Computed values

compound, space group, method, result
Co2Ni3PtSi6, "Pm, no. 6", MACE-MPA-0 (machine-learned potential), cell volume (Z = 1) 144.0 Å³
betaII-Li2MnSiO4, -, r2SCAN+U, unit cell volume 167.5 Å³; number of formula units Z 2
MnSiO3, C2/c, r2SCAN+U, unit-cell volume (Z = 8) 464.4 Å³; volume per atom 11.61 Å³
KPtPS4, "I4/mcm, no. 140", r2SCAN+rVV10, volume of the conventional unit cell (Z = 4) 740.6 Å³
Co3NiSi8, "Pm-3m, no. 221", DFT (PBE), conventional cell volume (Z = 1) 154.9 Å³
alpha-Sc, -, DFT (r2SCAN), conventional cell volume (2 atoms) 49.98 Å³
Nb4Ru, "R-3m, no. 166", HISS, unit cell volume (hexagonal axes) 250.6 Å³; number of formula units Z 3
BaPdAgIn, R3m, hybrid DFT (HSE06), "unit cell volume (hexagonal axes, 12 atoms) 333.3 Å³; volume per atom 27.78 Å³"
Al3As2Sb, "C222, no. 21", DFT (PBEsol), conventional cell volume 598.3 Å³; number of formula units Z 4; volume per atom 24.93 Å³
AsPTe3, "C2/m, no. 12", PET-OMAD-S+D3(BJ) (machine-learned potential), volume of the unit cell 489.9 Å³; number of formula units Z 4
ZrTiHfS6, "Cm, no. 8", HSE06+D3(BJ), conventional cell volume 364.1 Å³; number of atoms in the cell 18
Sc2AgTe, "Cmcm, no. 63", DFT (r2SCAN), unit cell volume 371.2 Å³; number of atoms in the cell 16